Q: What does r²SCAN+SOC give for conduction electrons in NaZnP [P4/nmm]?
A: The peak relaxation-time-normalized power factor at 300 K is 6.1 ×10¹⁰ W/(m K² s), the peak relaxation-time-normalized power factor at 600 K is 15 ×10¹⁰ W/(m K² s) and the peak relaxation-time-normalized power factor at 900 K is 46 ×10¹⁰ W/(m K² s).

Q: What does r²SCAN+U give for KCoCl3 [P63/mmc]?
A: The ⟨q_Bader⟩(K) is 0.90 e, the ⟨q_Bader⟩(Co) is 1.25 e and the ⟨q_Bader⟩(Cl) is -0.72 e.

Task: estimate the r²SCAN+rVV10 result for CrZr3S8 [R-3m] (T/K = 300).
Answer: median heat-carrier speed in the least thermally conductive direction 2.1 km/s and median τ_ph (heat carriers, lowest-κ direction) 22 ps

Task: estimate the strained cells' stresses (r²SCAN+rVV10) result for tetradymite Bi2Te2S (temperature: 600, carriers: holes, doping: 19).
Answer: longitudinal elastic stiffness given to AMSET 55 GPa

Q: What does DFT (r2SCAN) give for Y3Cu4Ga2 [C2/m]?
A: The product of resistivity and electron mean free path along the least favourable axis is 20.2 ×10⁻¹⁶ Ω m².

Q: What does r²SCAN with HSE06 band edges give for Li_Zn in ZnSiAsP [I212121] (defect formation energy minimized over growth conditions)?
A: The defect formation energy at mid-gap is 0.33 eV.

Task: estimate the r²SCAN+rVV10 result for Pnma BaBr2(100) on P213 RuGe(100).
Answer: work of separation per unit area 0.74 J/m^2, shortest film–substrate distance 2.55 angstrom and interface dipole barrier 0.01 eV

Task: estimate the r²SCAN+rVV10 result for amorphous Na–O–B (25 at.% Na, 50 at.% O and 25 at.% B) (remark: a learned potential made the glass).
Answer: phonon heat capacity C_v(500 K) in the harmonic approximation 1.21 kJ/(kg K) and phonon heat capacity C_v(600 K) in the harmonic approximation 1.28 kJ/(kg K)